CaCoFeF6 (P4_2nm), absolute temperature 300 K by r2SCAN+U → force from third-order IFCs as % of that from second-order IFCs at classical thermal displacements 24, percentage of the inverse lifetime of heat-carrying phonons due to four-phonon collisions 23, percentage of lattice thermal conductivity from wave-like tunnelling 23
RuAsSe (P21), P on Se's site, site 2a at 0.16 0.37 0.57 by r2SCAN with HSE06 band edges → acceptor ionization energy (0/-1) 0.02 eV, (0/-1) thermodynamic transition level below the conduction band edge 1.67 eV
Ga4AsP3 (P-43m) by r2SCAN+SOC → intrinsic carrier concentration at 900 K 4.3e+15 cm^-3
Ta2Nb2Pt5 (Immm) by r2SCAN → average distance from Nb to its 12 nearest neighbors 2.867 Å
Ca3ZnGa2 (Cmmm) by r2SCAN → interband imaginary permittivity ε″ at 3 eV 7.5, interband imaginary permittivity ε″ at 5 eV 4.3
Sn6S3Te2Se (Cm) by PET-MAD-S 1.6 (machine-learned potential) → enthalpy of formation -0.4 eV/atom
TiNb3C4 (R-3m) by r2SCAN → incompressibility 299 GPa
(01-18)-oriented Tm4S3 surface (R-3m) by r2SCAN (remark: on (01−18), next to Tm) → r²SCAN barrier height ΔE‡ for dissociating adsorbed NH3 0.71 eV, r2SCAN energy of NH3 fragments coadsorbed on neighboring sites -2.85 eV, r2SCAN transition-state energy for NH3 dissociation -0.279 eV
BaTaSbO6 (P-31c), absolute temperature 600 K by r2SCAN → force from third-order IFCs as % of that from second-order IFCs at classical thermal displacements 20, percentage of the inverse lifetime of heat-carrying phonons due to four-phonon collisions 14, percentage of lattice thermal conductivity from wave-like tunnelling 15
Y6SbP2Se3 (P-1), P-site Br, substituted fraction x = 1/6 by mBEEF (remark: doubtful: it includes the strain energy of another functional's geometry) → ΔE_sub 1.8 eV
TiNb2Mo6 (P-1) by r2SCAN → width of the hyperbolic frequency range 0.00 eV, mean imaginary part of the interband dielectric function from 800 to 2500 nm 51
Pb4Zr2Ta2O13 (P1) by r2SCAN → mean atomic volume 15 Å^3/atom
Ba2CaPbF8 (I4/mmm) by r2SCAN shifted to the HSE06 gap+SOC → threshold energy for direct absorption of 1 per micrometer 6.32 eV, calculated absorption onset relative to the band gap 0.52 eV, threshold energy for direct absorption of 10 per micrometer 6.32 eV, α_direct at λ = 589 nm 0.00 per μm, ideal solar conversion efficiency of a 0.5 micron thick PV cell without phonon-assisted absorption 0.0 %
Al6NP4As (P3m1), at 2 GPa by HSE06 → lattice parameter a 3.745 Å, c lattice constant 18.45 Å, mass per unit volume 2.777 g/cm³, mean nearest-neighbour distance 2.242 Å, distance from aluminum to the closest atom in its first coordination shell 1.874 Å, longest Al–X distance (X = first-shell neighbor) 2.406 Å
Pmmn TaNi3(100) on C2/m ZnV2O6(001) by r2SCAN+rVV10 → minimum interfacial distance 1.98 Å, interfacial dipole shift 0.21 eV
gallium phosphide, complex formed by Ga-site Si and a Ga vacancy by HSE06 (remark: Si_Ga–v_Ga can rearrange into a lower defect; v_Ga can rearrange into a lower defect) → binding energy of the complex for p-type limit, EF = Ev (> 0 is attractive) 0.14 eV, binding energy of the complex for EF = Ev + Eg/2 (> 0 is attractive) 1.09 eV, binding energy of the complex for n-type limit, EF = Ec (> 0 is attractive) 1.09 eV, binding energy of the complex for neutral pair from neutral constituents (> 0 is attractive) 2.28 eV